Calculated properties

We ran r²SCAN on TlCs3Ge2O7 in C2/c and found that its volume of the unit cell is 1104 Å³ and its number of formula units Z is 4.

We ran r²SCAN on YPd2In in P63/mmc and found that its volume of the unit cell (16 atoms) is 319.5 Å³ and its volume per atom is 19.97 Å³.

We ran vdW-DF-cx on Sn3CaO4 in Cm and found that its volume of the unit cell is 268.6 Å³, its number of formula units Z is 2 and its volume per atom is 16.78 Å³.

When ZnCdS2 in Ima2 is calculated with PET-OMat-S+D3(BJ) (machine-learned potential), the volume of the unit cell is 710.5 Å³ and the number of formula units Z is 8.

We ran r2SCAN+D3(BJ)-ATM on Zr4GeSi in I422 and found that its volume of the unit cell is 234.2 Å³ and its number of atoms in the cell is 12.

We ran DFT-LDA on Os2YGe2 in I4/mmm and found that its volume of the unit cell is 170.7 Å³ and its number of formula units Z is 2.

We ran HSE on Pd5TiP in P4/mmm and found that its volume of the unit cell (7 atoms) is 103.6 Å³.

When SnCuO3 in Pnma is calculated with SevenNet-l3i5 (machine-learned potential), the volume of the unit cell is 226.3 Å³, the number of formula units Z is 4 and the volume per atom is 11.31 Å³.

We ran r2SCAN+rVV10 on Ge4Se7F2 in C2221 and found that its volume of the unit cell is 1286 Å³ and its number of formula units Z is 4.

We ran r²SCAN on AlGa2ScN4 in P2/m and found that its volume of the unit cell is 77.44 Å³ and its number of formula units Z is 1.

We ran r2SCAN+SOC on In2NaCsSi2 in P4mm and found that its volume of the unit cell (6 atoms) is 185.4 Å³.

We ran Stillinger-Weber (force field) on Zn3SeTe2 in Cc and found that its volume of the unit cell is 634.5 Å³ and its number of formula units Z is 4.

When Ga2In2PSbAs2 in C2 is calculated with PBE+D3, the volume of the unit cell is 429.5 Å³, the number of formula units Z is 2 and the volume per atom is 26.84 Å³.

When MnTaSi2 in Pbam is calculated with r²SCAN, the volume of the unit cell is 640.3 Å³ and the number of formula units Z is 12.

When HgZn2SSe2 in I-4m2 is calculated with GGA-PBEsol, the volume of the unit cell is 279.4 Å³ and the number of atoms in the cell is 12.

When PtFe2Cr in P4/mmm is calculated with r²SCAN, the volume of the unit cell (4 atoms) is 52.64 Å³ and the volume per atom is 13.16 Å³.

We ran GGA-PBEsol on Al3Zn2Ni4Fe2Ti in P-3m1 and found that its volume of the unit cell (12 atoms) is 140.5 Å³.

When Hf2CSe in P63/mmc is calculated with r²SCAN, the volume of the unit cell is 126.8 Å³ and the number of formula units Z is 2.

When Pt3MnMg2 in Cmmm is calculated with r²SCAN, the volume of the unit cell is 366.0 Å³ and the number of atoms in the cell is 24.

When WTiO5 in I4mm is calculated with PET-OMat-S+D3(BJ) (machine-learned potential), the volume of the unit cell (Z = 2) is 249.4 Å³.

We ran r²SCAN on CsK2I2Br in Cmmm and found that its volume of the unit cell (Z = 4) is 1149 Å³.

We ran PET-OMat-S (machine-learned potential) on Mn3Co4 in I4mm and found that its volume of the unit cell (14 atoms) is 159.9 Å³ and its volume per atom is 11.42 Å³.

When CoGd6Si3 in Immm is calculated with r²SCAN, the volume of the unit cell (Z = 4) is 968.0 Å³.

When KO in P-62m is calculated with PET-OMat-S (machine-learned potential), the volume of the unit cell is 226.5 Å³ and the number of atoms in the cell is 12.